Q: What does revPBE+D3 give for Ni₃S₄ (trinickel tetrasulfide) (space group Fd3̄m) (remark: D3 may have made this false)?
A: The spin moment of nickel is 0.00 Bohr magnetons.